Crystal & Symmetry & Case & Functional & Remark & Result \\
\hline
tin rhenium sulfide (SnReS$_{4}$) & C2/m & pressure: 6 GPa & HISS & - & largest atomic spin magnetic moment 1.069 Bohr magnetons \\
CrAg5 & Cmmm & - & DFT (PBEsol) & doubtful & largest atomic spin magnetic moment 3.869 Bohr magnetons \\
Mg$_{2}$Sc$_{2}$MoWO$_{8}$ & C2/m & pressure: 10 GPa & DFT (r2SCAN) & not the ground state & largest atomic spin magnetic moment 1.457 Bohr magnetons \\
manganese tin fluoride (MnSnF$_{6}$) & P-1 & - & vdW-DF2 & - & largest atomic spin magnetic moment 4.495 Bohr magnetons \\
Cs2KVBr6 & Fm-3m & spins alternating (001) planes & DFT (LDA) & - & largest atomic spin magnetic moment 1.906 Bohr magnetons \\
yttrium manganese zirconium sulfide (Y$_{2}$MnZrS$_{6}$) & R3 & magnetic moments in a 120° spiral & hybrid DFT (HSE06) & - & largest atomic spin magnetic moment 4.443 Bohr magnetons; E − E(FM start) -4.540 meV per Mn atom \\
lead copper fluoride (PbCuF$_{4}$) & C2/m & (010) face, film 8.6 angstroms in thickness & DFT (r2SCAN) & - & largest atomic spin magnetic moment 0.751 Bohr magnetons \\
Sn$_{2}$V$_{2}$SSe$_{7}$ & P3m1 & fixed Ti$_{2}$V$_{2}$SSe$_{7}$ cell & HSE06+D3(BJ) & - & largest atomic spin magnetic moment 1.385 Bohr magnetons \\
RuNaF6 & R-3 & (0001) plane strained biaxially by -0.5% & hybrid DFT (HSE06) & doubtful: it relaxed to a cell whose proportions differ from the given one's by over 8% & largest atomic spin magnetic moment 1.895 Bohr magnetons; total energy per atom referenced to zero strain 0.018 meV/atom; direction-averaged in-plane stress σ$_{ip}$ (positive for tension) -0.036 GPa \\
Fe$_{3}$Pt$_{4}$Ni$_{2}$ intermetallic & C2/m & (100) face, film 15.7 angstroms in thickness & r²SCAN+rVV10 & doubtful: the result may have an error that comes from the set-up or the analysis & largest atomic spin magnetic moment 3.389 Bohr magnetons \\
MnGaP$_{2}$O$_{8}$ & C2 & - & hybrid DFT (HSE06) & - & largest atomic spin magnetic moment 3.377 Bohr magnetons \\
Ba2OsInO6 & Fm-3m & - & PBEsol+U & not the ground state & largest atomic spin magnetic moment 1.962 Bohr magnetons \\
iron nitride (FeN$_{4}$) & P-1 & - & hybrid DFT (HSE06) & - & largest atomic spin magnetic moment 0.002 Bohr magnetons \\
magnesium yttrium chromium sulfide (Mg$_{2}$Y$_{3}$CrS$_{8}$) & R-3m & - & DFT (r2SCAN) & - & largest atomic spin magnetic moment 2.970 Bohr magnetons \\
Cr$_{2}$Se$_{2}$ClI & Pmm2 & +3% biaxial strain parallel to (001) & DFT (LDA) & - & largest atomic spin magnetic moment 2.921 Bohr magnetons \\
lithium gadolinium arsenide (Li$_{3}$GdAs$_{2}$) & P-3m1 & - & DFT (r2SCAN) & - & largest atomic spin magnetic moment 7.058 Bohr magnetons \\
trirutile Ta$_{2}$VO$_{6}$ & - & - & MVS & not the ground state & largest atomic spin magnetic moment 2.330 Bohr magnetons \\
CoPb2I6 & C2/m & - & hybrid DFT (HSE06) & - & largest atomic spin magnetic moment 2.685 Bohr magnetons \\
C$_{12}$H$_{20}$CoN$_{2}$O$_{12}$ & C2/m & pressure: 1.5 GPa & hybrid DFT (HSE06) & - & largest atomic spin magnetic moment 2.760 Bohr magnetons \\
rhenium fluoride (ReF$_{6}$) & P-31m & - & r²SCAN+D3(BJ) & - & largest atomic spin magnetic moment 0.843 Bohr magnetons \\
cobalt tin fluoride (CoSnF$_{6}$) & R-3 & (10-10) face, film 6.0 angstroms in thickness & DFT (PBEsol) & - & largest atomic spin magnetic moment 2.619 Bohr magnetons \\
UNa2S3 & C2/m & (010)-oriented surface, film 17.8 angstroms in thickness & DFT (r2SCAN) & - & largest atomic spin magnetic moment 2.210 Bohr magnetons \\
cesium copper hafnium fluoride (Cs$_{2}$Cu$_{3}$HfF$_{12}$) & R-3m & - & PBEsol+U & not the ground state & largest atomic spin magnetic moment 0.781 Bohr magnetons \\
MgMnF6 & Fm-3m & spins 90° spiral & DFT (PBEsol) & - & largest atomic spin magnetic moment 2.312 Bohr magnetons; E − E(FM start) -2.321 meV per Mn atom \\